We ran DFT-r2SCAN on Sc3AuN [Pm-3m] and found that its states at the Fermi level is 1.21 per eV per atom.

We ran DFT-r2SCAN on LaIrIn [Pnma] and found that its states at the Fermi level is 0.59 per eV per atom.

We ran DFT-r2SCAN on Pt2As [C2/m] and found that its states at the Fermi level is 0.30 per eV per atom.

We ran DFT-r2SCAN on BaSr2Mg3 [P4/mmm] and found that its states at the Fermi level is 0.82 per eV per atom.

When YIrZn [P-62m] is calculated with DFT-r2SCAN, the states at the Fermi level is 0.44 per eV per atom.

When ZrTiTe4 [C2/m] is calculated with r2SCAN+rVV10, the states at the Fermi level is 0.32 per eV per atom.

We ran r2SCAN+rVV10 on SrLa2SnN [P4/mmm] and found that its states at the Fermi level is 0.44 per eV per atom.

We ran DFT-r2SCAN on La2Ni3RhAs4 [P-4m2] and found that its states at the Fermi level is 0.40 per eV per atom.

When IrCuAg [P4/nmm] is calculated with DFT-r2SCAN, the states at the Fermi level is 0.37 per eV per atom.

When YCo4Ga [F-43m] is calculated with DFT-r2SCAN, the states at the Fermi level is 1.15 per eV per atom.

We ran DFT-r2SCAN on Sr2RhAg [P21/m] and found that its states at the Fermi level is 0.32 per eV per atom.

We ran DFT-r2SCAN on Zr4AgAu3 [P4mm] and found that its states at the Fermi level is 0.52 per eV per atom.

We ran DFT-r2SCAN on Tb3Ni7B2 [P63/mmc] and found that its states at the Fermi level is 0.46 per eV per atom.

We ran DFT-r2SCAN on Ba5In2Sn [I4/mcm] and found that its states at the Fermi level is 0.48 per eV per atom.

When Ba5Ag2N [Fmmm] is calculated with r2SCAN+rVV10, the states at the Fermi level is 0.71 per eV per atom.

We ran DFT-r2SCAN on Rh6PdPt [P4/mmm] and found that its states at the Fermi level is 1.61 per eV per atom.

When Mg2RhZn [Cmcm] is calculated with DFT-r2SCAN, the states at the Fermi level is 0.33 per eV per atom.

When CaMg5Zn2 [Immm] is calculated with DFT-r2SCAN, the states at the Fermi level is 0.38 per eV per atom.

We ran DFT-r2SCAN on TiV2Cr [P4/mmm] and found that its states at the Fermi level is 1.18 per eV per atom.

When Sr2Zn4Ga3Ge [P-4m2] is calculated with DFT-r2SCAN, the states at the Fermi level is 0.36 per eV per atom.

When LaAgAl [C2/m] is calculated with DFT-r2SCAN, the states at the Fermi level is 0.66 per eV per atom.

We ran DFT-r2SCAN on HfNi5As [P4/mmm] and found that its states at the Fermi level is 0.54 per eV per atom.

We ran DFT-r2SCAN on Cu3Sn4O12 [Im-3] and found that its states at the Fermi level is 0.60 per eV per atom.

When CsHg3F9 [P6/mmm] is calculated with DFT-r2SCAN, the states at the Fermi level is 0.31 per eV per atom.

When VCrIr2 [P4/mmm] is calculated with DFT-r2SCAN, the states at the Fermi level is 0.62 per eV per atom.

We ran DFT-r2SCAN on Mg2Ag7Sn2Bi [Cmmm] and found that its states at the Fermi level is 0.33 per eV per atom.

When NbReSi [Ima2] is calculated with DFT-r2SCAN, the states at the Fermi level is 0.43 per eV per atom.

When FeCo4 [I4/mmm] is calculated with DFT-r2SCAN, the states at the Fermi level is 0.79 per eV per atom.

When ScHf4N4 [I4/m] is calculated with DFT-r2SCAN, the states at the Fermi level is 0.32 per eV per atom.

When MgCuIn2 [Cmcm] is calculated with DFT-r2SCAN, the states at the Fermi level is 0.26 per eV per atom.

We ran DFT-r2SCAN on La2Pd6Ge [R-3m] and found that its states at the Fermi level is 0.40 per eV per atom.

We ran r2SCAN+U on AgCu3Mn4O12 [Im-3] and found that its states at the Fermi level is 0.46 per eV per atom.